First-principles data

Formula, Symmetry, Theory, Entropy of lattice vibrations at 50 K [J/(mol K)], Entropy of lattice vibrations at 100 K [J/(mol K)], Entropy of lattice vibrations at 200 K [J/(mol K)], Entropy of lattice vibrations at 298 K [J/(mol K)], Entropy of lattice vibrations at 600 K [J/(mol K)], Entropy of lattice vibrations at 1000 K [J/(mol K)], experimental value
USrO4, Pbcm, r2SCAN, 15.0, 46.2, 105.0, 150.6, 244.2, 318.0, "USrO4 (α (rhombohedral), R-3m): standard entropy = 153.15 J/(mol K) (298.15 K, low-temperature calorimetry)"